First-principles data

[r2SCAN+rVV10] trigonal NaAgPuI6 [P312]: cell volume per atom = 38.2 Å³/atom
[r²SCAN] Ir2Ga3 [P-3m1]: K_0 = 188 GPa
[r2SCAN+rVV10] P63/mmc BaNiO3(10-10) on Pcca BiGaO3(010): work of separation per unit area = 1.16 J/m2, closest atomic contact across the interface = 2.59 angstrom, dipole potential step across the interface = -0.89 eV
[r²SCAN] Tb2S3 [Pnma], at 600 K: lattice thermal conductivity along the a axis = 1.1 W m-1 K-1, LTC along the b-axis = 2.0 W m-1 K-1, c-axis lattice thermal conductivity = 0.98 W m-1 K-1
[r²SCAN] orthorhombic TlCuZrSeS2 [Cmcm]: E_above_hull = 15 meV atom⁻¹, atomisation energy per atom = 4.47 eV atom⁻¹, theoretical density = 6.06 g cm⁻³, SOC-corrected formation energy = -1.089 eV atom⁻¹
[r²SCAN] Sc2AgSi2 [P4/mbm]: ΔH_f = -0.66 eV atom⁻¹
[r2SCAN+rVV10] monoclinic C5H5ClCuN2O3 [C2/c]: shortest O–H bond length = 0.98 angstrom, shortest C–H bond length = 1.08 angstrom, shortest C–O bond length = 1.23 angstrom, shortest C–N bond length = 1.33 angstrom, shortest Cu–N bond length = 1.98 angstrom, shortest Cu–Cl bond length = 2.23 angstrom
[r2SCAN+U] rhombohedral TbFeO3 [R-3], (11-20) surface: surface formation energy = 1.09 J/m2
[r²SCAN] rhombohedral K6SnF12 [R-3]: net μ_spin (SOC) = 2.00 μB per formula unit
[r2SCAN+U+rVV10] RbAg2VBr6 [P1]: ΔH_f = -0.94 eV atom⁻¹
[r2SCAN+rVV10] orthorhombic BaGdAuTe3 [Cmcm]: E_above_hull = 0.0 meV atom⁻¹, atomisation energy per atom = 4.42 eV atom⁻¹, theoretical density = 7.59 g cm⁻³, SOC-corrected formation energy = -1.436 eV atom⁻¹
[r²SCAN] cubic TiVRhAl [F-43m]: Curie point = 631 K, molecular-field ordering temperature = 826 K, Curie–Weiss temperature = 826 K, spin-wave bandwidth = 241 meV, spin-wave stiffness constant D = 417 meV Å², exchange stiffness = 8.6 pJ/m
[r2SCAN+rVV10] KPaAs2 [R-3m]: phonon contribution to the Helmholtz free energy (T = 50 K) = 23 meV atom⁻¹, phonon contribution to the Helmholtz free energy (T = 100 K) = 18 meV atom⁻¹, phonon contribution to the Helmholtz free energy (T = 200 K) = -6 meV atom⁻¹, phonon contribution to the Helmholtz free energy (T = 298 K) = -41 meV atom⁻¹, phonon contribution to the Helmholtz free energy (T = 600 K) = -193 meV atom⁻¹, phonon contribution to the Helmholtz free energy (T = 1000 K) = -455 meV atom⁻¹
[r2SCAN+U] orthorhombic Fe3RhO6 [Pna21]: magnetization allowing for noncollinear spins = 0.16 T, stabilisation of the most favourable collinear or non-collinear magnetic structure with respect to FM = 212 meV per magnetic atom
[r²SCAN] La6Zn3Al [P21/m]: ΔH_f = -0.27 eV atom⁻¹
[r2SCAN+U] rhombohedral In6PuO12 [R-3]: VBM offset between the two spin channels = 0.61 eV, width of the fully spin-polarized energy window above the CBM = 0.70 eV
[r2SCAN+rVV10] amorphous La21.9Al20.2O47.5N10.4 (remark: a learned potential made the glass): 300 K min. thermal conductivity (Cahill-Pohl) = 0.87 W m-1 K-1, high-temperature limit of the Cahill-Pohl minimum thermal conductivity = 0.97 W m-1 K-1, longitudinal sound velocity = 5.21 km s⁻¹, transverse sound velocity = 2.69 km s⁻¹
[r²SCAN] tetragonal KAuSn3 [I4mm]: orbital-resolved DOS at E_F for Au 5d (eV⁻¹ per Au atom) = 0.10, orbital-resolved DOS at E_F for Sn 5s (eV⁻¹ per Sn atom) = 0.055, orbital-resolved DOS at E_F for Sn 5p (eV⁻¹ per Sn atom) = 0.52
[r²SCAN] monoclinic CaLa2PtO6 [P21/c]: rms atomic displacement of calcium per Cartesian direction at 0 K = 0.043 angstrom, rms atomic displacement of lanthanum per Cartesian direction at 0 K = 0.034 angstrom, rms atomic displacement of platinum per Cartesian direction at 0 K = 0.025 angstrom, rms atomic displacement of oxygen per Cartesian direction at 0 K = 0.059 angstrom
[r²SCAN] orthorhombic Sc5Ag4Si6 [Immm]: cell volume per atom = 17.6 Å³/atom
[r²SCAN] tetragonal LiPdAu [P-4m2], 2 + 2 superlattice: D(E) averaged from about 0.4 eV below to about 0.4 eV above E_F = 0.386 states/eV per atom
[r2SCAN with spin–orbit coupling] orthorhombic SrAl2S4 [Cccm], negative charge carriers (e⁻): maximum PF/τ at 300 K with a Seebeck coefficient of at least 100 μV/K in magnitude = 6.8 ×10¹⁰ W/(m K² s)
[r²SCAN] KBaAu2H6 [C2/c]: ΔH_f = -0.30 eV atom⁻¹
[HSE] orthorhombic MgBe2Te3 [Cmc21]: cell volume per atom = 25.6 Å³/atom